First-principles data

r²SCAN predicts that Hf3TiP4 [P3m1] has a unit-cell volume (8 atoms) of 138.9 Å³ and a volume per atom of 17.36 Å³.
PBEsol gives CsRbSc2O4 [P-6m2] a unit-cell volume of 120.0 Å³ and a number of formula units Z of 1.
r²SCAN gives Sc2Hf5N7 [I4/mmm] a unit-cell volume of 321.7 Å³, a number of formula units Z of 2 and a volume per atom of 11.49 Å³.
PBE+D3(BJ) predicts that Ga5Sb4As [R3m] has a unit-cell volume (hexagonal axes) of 837.0 Å³, a number of formula units Z of 3 and a volume per atom of 27.90 Å³.
r²SCAN gives NbVPd6 [P-6m2] a unit-cell volume (Z = 1) of 119.6 Å³.
r²SCAN gives AgZnAlO3 [Cm] a unit-cell volume (Z = 8) of 549.6 Å³.
r²SCAN gives Au2RhIn [P4/mmm] a unit-cell volume of 68.08 Å³ and a number of formula units Z of 1.
PBE+D3 gives Cd4As2Br3 [Pa-3] a unit-cell volume (72 atoms) of 2023 Å³.
r²SCAN+U predicts that chromium ferrite [Cmc2_1] has a unit-cell volume of 272.4 Å³ and a number of formula units Z of 4.
r²SCAN predicts that bcc elemental tantalum has a unit-cell volume (2 atoms) of 36.10 Å³ and a volume per atom of 18.05 Å³.
PBE predicts that NaLiTaNbO6 [R3] has a unit-cell volume (hexagonal axes, 30 atoms) of 375.3 Å³.
r²SCAN gives GeSc2S2Te2 [Imm2] a unit-cell volume (Z = 2) of 352.4 Å³.
PET-OMat-S (machine-learned potential) predicts that YMn2GeC [Cmcm] has a unit-cell volume (20 atoms) of 286.0 Å³ and a volume per atom of 14.30 Å³.
r²SCAN+U gives manganese(IV) selenite [P2_1/c] a unit-cell volume (18 atoms) of 251.8 Å³.
r²SCAN+rVV10 gives Hf2PNSe [P-3m1] a unit-cell volume of 189.0 Å³ and a number of formula units Z of 2.
r²SCAN gives BeGe4O9 [P2_1/m] a unit-cell volume (Z = 2) of 257.9 Å³.
PBEsol gives Co3Si2 [P-6m2] a unit-cell volume of 57.45 Å³ and a number of formula units Z of 1.
SCAN+rVV10 gives PdPtAl4 [P4/mmm] a unit-cell volume (Z = 1) of 100.3 Å³.
MACE-MPA-0 (machine-learned potential) predicts that Mn2GeB [Pmn2_1] has a unit-cell volume of 89.50 Å³ and a number of formula units Z of 2.
SevenNet-l3i5+D3(BJ) (machine-learned potential) gives Ga4Se3S [Cm] a unit-cell volume (16 atoms) of 380.4 Å³ and a volume per atom of 23.77 Å³.
LAK predicts that W2GeSi3 [Amm2] has a unit-cell volume of 167.3 Å³ and a number of atoms in the cell of 12.
MACE-MPA-0 (machine-learned potential) gives fluorite-type nickel disilicide a unit-cell volume of 161.6 Å³ and a number of formula units Z of 4.
r²SCAN predicts that Ga2InSb2 [P-3m1] has a unit-cell volume of 137.6 Å³ and a number of formula units Z of 1.
r²SCAN+D4 gives RuO2 [P42/mnm] a unit-cell volume (6 atoms) of 62.58 Å³ and a volume per atom of 10.43 Å³.